First-principles data

According to r²SCAN shifted to the HSE06 gap, NaBi3O2(AsO4)2 (space group P1, triclinic) has a photon energy at which the direct absorption coefficient reaches 1 μm⁻¹ of 4.48 eV, a calculated offset of the absorption onset above the band gap of 0.45 eV, a photon energy at which the direct absorption coefficient reaches 10 μm⁻¹ of 5.01 eV, an optical absorption coefficient for vertical transitions at a wavelength of 589 nm of 0.00 per μm and an ideal PCE at 0.5 μm absorber thickness (direct transitions only) of 0.0 %.

According to r²SCAN's bands fitted to HSE06's (with spin-orbit coupling), MgCdSi2P4 (space group I-4, tetragonal) has an energy gap E_g of the band structure used, at the HSE06+SOC level of 2.12 eV.

According to r²SCAN+rVV10 with HSE06 band edges, a substitutional lithium impurity at the cadmium site in ordered Mg0.5Cd0.5Te (space group P-4m2, tetragonal) (remark: further charges may be stable) has an E_ZPL (electron capture, initial charge 0) of 2.01 eV, a reorganization energy for electron capture by the q = 0 defect of 0.50 eV, a mean phonon energy ħω for electron capture at q = 0 of 21 meV, a lower bound on the HR factor for electron capture at charge 0 of 23.6, a classical barrier for nonradiative electron capture in the 0 charge state of 1.14 eV and a PL band maximum ħω_max for radiative capture of a CBM electron in charge state 0 of 1.51 eV.

At the r²SCAN level, Sr5Si3 (space group I4/mcm) shows an average QTAIM atomic volume of Sr of 23.4 Å³ and an average QTAIM atomic volume of Si of 47.0 Å³.

At the r²SCAN level, Ba2CaRuO6 (space group Fm-3m) shows a Fermi-level DOS projected onto Ba 5d orbitals (per eV per Ba atom) of 0.12, a Fermi-level DOS projected onto Ca 3d orbitals (per eV per Ca atom) of 0.043, a Fermi-level DOS projected onto Ru 4d orbitals (per eV per Ru atom) of 2.31 and a Fermi-level DOS projected onto O 2p orbitals (per eV per O atom) of 0.54.

At the r²SCAN+rVV10 level, Cd2MnTe3 (space group P3m1, trigonal) shows a Cd 4d electron count per atom (filled states) of 10, a centre of gravity of the occupied Cd 4d states with respect to the top of the valence band of -8.32 eV, a Mn 3d electron count per atom (filled states) of 5.4, a centre of gravity of the occupied Mn 3d states with respect to the top of the valence band of -3.04 eV, a Te 5s electron count per atom (filled states) of 1.9 and a centre of gravity of the occupied Te 5s states with respect to the top of the valence band of -10.82 eV.

At the HSE06 level, a substitutional silicon impurity at the phosphorus site in alpha-zinc diphosphide (8b site (0.18, 0.7, 0.44)) shows a charge-state transition level (0/+1) referenced to the VBM of 0.18 eV, a charge-state transition level (0/+1) under the CBM of 1.97 eV, a charge-state transition level (-1/0) referenced to the VBM of 0.77 eV and a charge-state transition level (-1/0) under the CBM of 1.38 eV.

At the r²SCAN with HSE06 band edges level, a substitutional magnesium impurity at the yttrium site in YAM (yttrium aluminium monoclinic) (4e site at (0.41, 0.63, 0.06), most favorable growth conditions for the defect) (remark: further charges may be stable) shows a defect formation energy ΔH_D,q (q = +1, E_F = E_V) of 1.83 eV, a defect formation energy ΔH_D,q (q = 0, E_F = E_V) of 2.17 eV and a defect formation energy ΔH_D,q (q = -1, E_F = E_V) of 3.74 eV.

At the r²SCAN+U level, Y4NiCr3O12 (space group P-1, triclinic) shows a distance to the convex hull of 4 meV atom⁻¹ and a ρ of 5.78 g/cm^3.

At the r²SCAN level, Ca5Si2As6 (space group Pbam, orthorhombic) shows a Si 3p electron count per atom (filled states) of 2.5, an As 4s electron count per atom (filled states) of 1.7, a centre of gravity of the occupied As 4s states with respect to the top of the valence band of -10.49 eV, an As 4p electron count per atom (filled states) of 4.4 and a centre of gravity of the occupied As 4p states with respect to the top of the valence band of -2.37 eV.

According to r²SCAN + SOC, HfNi4Pd (space group F-43m, cubic) has a μ_orb of Hf (spins ∥ a) of -0.005 Bohr magnetons, a μ_orb of Ni (spins ∥ a) of 0.027 Bohr magnetons and a μ_orb of Pd (spins ∥ a) of 0.009 Bohr magnetons.

At the r²SCAN level, RuOF3 (space group P212121, orthorhombic) shows an elastic constant C44 of 44.7 GPa, an elastic constant C55 of 54.7 GPa and an elastic constant C66 of 35.3 GPa.